Calculated properties

Task: estimate the PBE+U result for tetragonal Cs2FeF4 (I4/mmm, no. 139).
Answer: conventional cell volume (Z = 2) 285.6 Å³ and volume per atom 20.40 Å³

Task: estimate the r2SCAN+rVV10 result for trigonal K2BaO2 (P-3m1, no. 164).
Answer: conventional cell volume 103.7 Å³ and number of atoms in the cell 5

Q: What does HSE give for monoclinic Zn4PbGeO8 (C2/m, no. 12)?
A: The conventional cell volume (Z = 2) is 319.8 Å³ and the volume per atom is 11.42 Å³.

Q: What does r²SCAN give for monoclinic SrGaRuO5 (C2/c, no. 15)?
A: The conventional cell volume is 413.4 Å³ and the number of atoms in the cell is 32.

Task: estimate the MACE-MPA-0 (machine-learned potential) result for HgGeSb2 (I-42d).
Answer: conventional cell volume 527.2 Å³ and number of formula units Z 4

Q: What does r²SCAN give for half-Heusler VFeSb?
A: The conventional cell volume is 200.9 Å³ and the number of atoms in the cell is 12.

Q: What does AM05 give for monoclinic K3Mo10O30 (C2/m, no. 12)?
A: The conventional cell volume is 1271 Å³, the number of atoms in the cell is 86 and the volume per atom is 14.78 Å³.

Task: estimate the r²SCAN result for half-Heusler MgAuSn (F-43m, no. 216).
Answer: conventional cell volume 266.7 Å³ and number of atoms in the cell 12

Task: estimate the MACE-MPA-0 (machine-learned potential) result for rhombohedral Ni6Te3Se (R3, no. 146).
Answer: conventional cell volume (hexagonal axes, 30 atoms) 511.0 Å³

Task: estimate the PET-MAD-S 1.6+D3(BJ) (machine-learned potential) result for BaCdF2Cl2 (R-3m).
Answer: conventional cell volume (hexagonal axes, 18 atoms) 433.4 Å³

Task: estimate the GGA-PBEsol result for orthorhombic PtSnS (Pca21, no. 29).
Answer: conventional cell volume 228.3 Å³ and number of atoms in the cell 12

Q: What does MACE-MPA-0 (machine-learned potential) give for orthorhombic Cs2La2Sb2O (Imm2, no. 44)?
A: The conventional cell volume is 483.1 Å³, the number of formula units Z is 2 and the volume per atom is 34.50 Å³.

Q: What does GFN1-xTB (tight binding) give for monoclinic Ge5Sn (P2/m, no. 10)?
A: The conventional cell volume is 305.8 Å³ and the number of formula units Z is 2.

Task: estimate the LDA result for rhombohedral InGa3N2As2 (R3m, no. 160).
Answer: conventional cell volume (hexagonal axes) 417.4 Å³ and number of atoms in the cell 24

Q: What does TPSS give for orthorhombic SnGeO4 (Cmmm, no. 65)?
A: The conventional cell volume is 132.5 Å³ and the number of atoms in the cell is 12.

Task: estimate the r²SCAN result for Cu2AuBeZn (I4mm).
Answer: conventional cell volume (Z = 2) 124.0 Å³

Task: estimate the r²SCAN result for CaLa2Ir (R3m).
Answer: conventional cell volume (hexagonal axes) 455.0 Å³ and number of atoms in the cell 12

Task: estimate the r²SCAN result for orthorhombic ThZr5GeN2Te (Pmmn, no. 59).
Answer: conventional cell volume 378.6 Å³ and number of formula units Z 2

Task: estimate the r2SCAN+U result for triclinic NiW2O6 (P1, no. 1).
Answer: conventional cell volume 105.1 Å³ and number of atoms in the cell 9

Task: estimate the PBE+D3 result for hexagonal MgTe (magnesium telluride) (P6422, no. 181).
Answer: conventional cell volume 180.4 Å³ and number of formula units Z 3

Task: estimate the GGA-PBE result for Gd4ZnAl (Pmc21).
Answer: conventional cell volume (12 atoms) 322.4 Å³

Task: estimate the HSE06+D3 result for hexagonal Zn3RuI8 (P63mc, no. 186).
Answer: conventional cell volume (24 atoms) 704.6 Å³

Q: What does BEEF-vdW give for MnFe2Co (R-3m)?
A: The conventional cell volume (hexagonal axes, Z = 3) is 144.5 Å³.

Task: estimate the r²SCAN result for hexagonal Li3B2 (P-6m2, no. 187).
Answer: conventional cell volume (5 atoms) 67.00 Å³

Q: What does r²SCAN give for monoclinic FeCoB8 (P2/m, no. 10)?
A: The conventional cell volume is 71.60 Å³ and the number of formula units Z is 1.

Task: estimate the MACE-MPA-0 (machine-learned potential) result for tetragonal Nb2RuCu (P4/mmm, no. 123).
Answer: conventional cell volume 62.96 Å³ and number of formula units Z 1

Task: estimate the r²SCAN result for hexagonal LaMgCu2 (P63/mmc, no. 194).
Answer: conventional cell volume 166.9 Å³ and number of atoms in the cell 8

Task: estimate the GGA-PBEsol result for tetragonal CuFePtNi3 (P4mm, no. 99).
Answer: conventional cell volume 69.48 Å³ and number of atoms in the cell 6

Q: What does r²SCAN give for NiZn2 (Cmcm)?
A: The conventional cell volume is 146.5 Å³, the number of atoms in the cell is 12 and the volume per atom is 12.21 Å³.

Q: What does r2SCAN+rVV10 give for trigonal Bi2Cr4V3Te6 (P-3m1, no. 164)?
A: The conventional cell volume (Z = 1) is 352.8 Å³.

Q: What does r2SCAN-L give for orthorhombic Mg2Pb2ZnSe5 (Imm2, no. 44)?
A: The conventional cell volume is 603.5 Å³, the number of atoms in the cell is 20 and the volume per atom is 30.17 Å³.

Q: What does RPBE give for orthorhombic CsCaI2Br (Pmmm, no. 47)?
A: The conventional cell volume is 241.1 Å³ and the number of atoms in the cell is 5.